U2Ir5PdB2 (P4/mmm)
functional: r2SCAN+rVV10
volume of the unit cell (10 atoms): 153.0 Å³

ReRuO₆ (R3̄, #148)
functional: r2SCAN
unit cell volume (hexagonal axes, 24 atoms): 297.8 Å³

AuMg₂N (R3̄m, #166)
functional: PET-OMat-S (machine-learned potential)
unit cell volume (hexagonal axes, 12 atoms): 178.7 Å³
volume per atom: 14.89 Å³

Hf2CSn (R3m)
functional: PBEsol
unit cell volume (hexagonal axes): 203.7 Å³
number of formula units Z: 3

In2BAl2N5 (I-4m2)
functional: r2SCAN
unit cell volume (20 atoms): 225.3 Å³

Sn₆Ru₄Y (I4̄2m, #121)
functional: PBEsol
cell volume (Z = 2): 454.3 Å³
volume per atom: 20.65 Å³

TiHf₂O₆ (C2/m, #12)
functional: SevenNet-l3i5 (machine-learned potential)
volume of the unit cell (18 atoms): 248.3 Å³

Mg4AsBrCl4 (Amm2)
functional: r2SCAN
cell volume: 507.1 Å³
number of formula units Z: 2